{"formula": "TaNbO₅", "sg": "P1̄", "xc": "DFT-r2SCAN", "formation energy per atom [eV/atom]": -2.99}
{"formula": "Fe8Ga2AlZn", "sg": "P-1", "xc": "r2SCAN+rVV10", "formation energy per atom [eV/atom]": -0.13}